DFT results

BaCr2GaO8 (space group P-3) (no spin) was studied in r²SCAN, where its density of states within about 0.4 eV of the Fermi energy equals 0.762 states/eV per atom and its energy relative to the FM-initialized state equals 85.71 meV per Cr atom. La substituting for Ba (next to 3 Ba, 12 Mg and 1 Sr) in Ba3SrMg8 (space group P3m1) (1 in 9) was studied in r²SCAN, where its density of states within about 0.4 eV of the Fermi energy equals 0.772 states/eV per atom. Within HSE12s, BaMgAgGe2 (space group I-4m2) is found to have a density of states within about 0.4 eV of the Fermi energy of 0.240 states/eV per atom. A neutral Sb antisite on the Cu site (site 1 of 2) in palladium copper antimonide Pd5Cu2Sb (space group Fmmm, No. 69) (supercell of 32 atoms) was studied in PBEsol, where its density of states within about 0.4 eV of the Fermi energy equals 0.496 states/eV per atom. A neutral Se vacancy (site 1 of 2) in ScSe (space group P63/mmc) (32-atom cell) was studied in PBEsol, where its density of states within about 0.4 eV of the Fermi energy equals 0.538 states/eV per atom. Mn incorporated on the Fe sublattice in intermetallic Sc2Fe3Ir (space group P63/mmc, No. 194) (on 1 of 18 sublattice sites) was studied in r2SCAN+rVV10 (remark: doubtful: the run may have ended in a false, metastable or unconverged electronic or spin state), where its density of states within about 0.4 eV of the Fermi energy equals 0.861 states/eV per atom, its spin polarization ratio near the Fermi energy equals -0.94 %, its net spin magnetisation per cell equals 2.155 μB and its largest atomic spin magnetic moment equals 3.403 μB. intermetallic AgLaPd2Al2 (space group P-3m1, No. 164) was studied in r2SCAN+SOC, where its density of states within about 0.4 eV of the Fermi energy equals 0.534 states/eV per atom. Ti4PtNiAl6 (space group Imm2) (-0.5% biaxial strain in the (001) plane) was studied in mBEEF, where its density of states within about 0.4 eV of the Fermi energy equals 0.655 states/eV per atom. Within HSE06, YbNi2As2 (space group I4/mmm) is found to have a density of states within about 0.4 eV of the Fermi energy of 0.365 states/eV per atom. Within v2-sregTM, MnGeSe4 (space group P2/m, No. 10) (ferromagnetic configuration) is found to have a density of states within about 0.4 eV of the Fermi energy of 0.339 states/eV per atom, a spin polarization ratio near the Fermi energy of -0.92 % and a largest atomic spin magnetic moment of 2.834 μB. Within PBEsol, a neutral missing B atom in Y5BSe4 (space group I4/m, No. 87) (supercell of 40 atoms) is found to have a density of states within about 0.4 eV of the Fermi energy of 0.350 states/eV per atom. Within PBEsol, Li incorporated on the W sublattice in omega-tungsten diboride (on 1 of 16 sublattice sites) is found to have a density of states within about 0.4 eV of the Fermi energy of 0.259 states/eV per atom. Within PBEsol, a neutral N interstitial in barium sulfide Ba2S (space group P4/nmm, No. 129) (supercell of 24 atoms) is found to have a density of states within about 0.4 eV of the Fermi energy of 0.757 states/eV per atom. La incorporated on the Ca sublattice (8-fold site) in intermetallic Ca3RhZn3 (space group P-1, No. 2) (on 1 of 12 sublattice sites) was studied in r²SCAN, where its density of states within about 0.4 eV of the Fermi energy equals 0.570 states/eV per atom. W incorporated on the Ta sublattice (10-fold site) in tantalum sulfide Ta3S2 (space group I4/mmm, No. 139) (on 1 of 15 sublattice sites) was studied in LDA, where its density of states within about 0.4 eV of the Fermi energy equals 0.507 states/eV per atom. Within r²SCAN, Ni substituting for Co in Pt2Co2SiGe (space group P4mm) (12.5% Ni) is found to have a density of states within about 0.4 eV of the Fermi energy of 0.518 states/eV per atom, a spin polarization ratio near the Fermi energy of -55.43 %, a net spin magnetisation per cell of 5.554 μB and a largest atomic spin magnetic moment of 1.427 μB.